DFT results

PBEsol gives the (100) surface of HfZn8 (I4/mmm) (8.3 Å film) a density of states within about 0.2 eV of the Fermi level of 0.386 states/eV per atom.
HSEsol gives HfZrPb (P4/nmm, no. 129) a density of states within about 0.2 eV of the Fermi level of 0.568 states/eV per atom.
HSE12 predicts that Fe₆SiGe₂ (P6̄2m, no. 189) (remark: doubtful: it relaxed to a cell whose proportions differ from the given one's by over 8%) has a density of states within about 0.2 eV of the Fermi level of 0.285 states/eV per atom, a spin polarisation near the Fermi level of -44.40 % and a largest spin moment on one atom of 3.222 μB.
HISS gives the V₈Au(100) surface (I4/mmm, no. 139) (thickness t = 17.7 Å) (remark: doubtful: a missing or small moment may come from starting with too little spin, or none) a density of states within about 0.2 eV of the Fermi level of 0.715 states/eV per atom.
PBEsol gives MnPt₂ (Immm, no. 71) (keeping the VPt₂ lattice) a density of states within about 0.2 eV of the Fermi level of 1.181 states/eV per atom, a mean Fermi velocity of 3.394 10⁵ m/s, a spin polarisation near the Fermi level of 49.46 % and a largest spin moment on one atom of 3.302 μB.
r2SCAN+rVV10 predicts that SrAuGe2 (Cmcm) has a density of states within about 0.2 eV of the Fermi level of 0.367 states/eV per atom.
AM05 gives PbSiAs₂ (I4̄2d, no. 122) a density of states within about 0.2 eV of the Fermi level of 0.039 states/eV per atom.
rVV10 predicts that CoPtSe4 (P2/m) (+3% uniaxial strain along [010]) has a density of states within about 0.2 eV of the Fermi level of 0.380 states/eV per atom, an energy relative to the unstrained cell of 6.647 meV/atom and a uniaxial stress, positive in tension of 3.528 GPa.
PBEsol predicts that Sc3Pd2Au (P4/mmm) (on the lattice of Sc3Pd2Ni) has a density of states within about 0.2 eV of the Fermi level of 0.719 states/eV per atom, a Drude plasma energy (mean over directions) of 6.165 eV, a Drude plasma energy (in the basal plane) of 6.376 eV, a Drude plasma energy (along c) of 5.721 eV, a resistivity times mean free path, ρλ (mean over directions) of 7.770 10⁻¹⁶ Ω m² and a resistivity times mean free path, ρλ (in the basal plane) of 7.414 10⁻¹⁶ Ω m².
r2SCAN+SOC predicts that NbAl (Fd3̄m, no. 227) (keeping the WAl lattice) has a density of states within about 0.2 eV of the Fermi level of 0.686 states/eV per atom.
HSE06 predicts that Hf3Zn5 (Pmmm) has a density of states within about 0.2 eV of the Fermi level of 0.417 states/eV per atom.
HSE06 predicts that the ZrMoO₄(100) surface (Cmmm, no. 65) (thickness t = 10.0 Å) has a density of states within about 0.2 eV of the Fermi level of 0.090 states/eV per atom, a spin polarisation near the Fermi level of 99.96 % and a largest spin moment on one atom of 1.532 μB.